Calculated properties

* TaCrN2 (P3m1, trigonal): MACE-MPA-0 (machine-learned potential) volume of the unit cell (4 atoms) 44.06 Å³, volume per atom 11.02 Å³
* ordered Mg0.5Zn0.5O (P3m1, trigonal): LDA volume of the unit cell (12 atoms) 137.6 Å³
* ScHfCu4 (F-43m, cubic): r²SCAN volume of the unit cell 351.6 Å³, number of atoms in the cell 24, volume per atom 14.65 Å³
* Ni2Cu3Al3 (P-1, triclinic): r²SCAN volume of the unit cell 192.3 Å³, number of atoms in the cell 16
* W2IrRh (I4/mmm): MACE-MPA-0 (machine-learned potential) volume of the unit cell 120.0 Å³, number of atoms in the cell 8
* ordered GaSb0.75As0.25 (P-43m, cubic): GGA-PBE volume of the unit cell 227.2 Å³, number of atoms in the cell 8
* Tl2CaUTe4 (P2/m, monoclinic): r2SCAN+rVV10 volume of the unit cell (8 atoms) 279.2 Å³, volume per atom 34.90 Å³
* BaMgAg2Zn (Imm2): r²SCAN volume of the unit cell 246.6 Å³, number of atoms in the cell 10
* RbBeP (P63/mmc): GGA-PBEsol volume of the unit cell 131.3 Å³, number of formula units Z 2, volume per atom 21.88 Å³
* c-Zr3N4 (I-43d): r²SCAN volume of the unit cell 311.4 Å³, number of formula units Z 4, volume per atom 11.12 Å³
* Tl2PdF3Br (Amm2, orthorhombic): GGA-PBEsol volume of the unit cell 303.6 Å³, number of atoms in the cell 14
* Au2CuSn4 (C2/m): PET-OMAD-S (machine-learned potential) volume of the unit cell (Z = 2) 308.8 Å³, volume per atom 22.06 Å³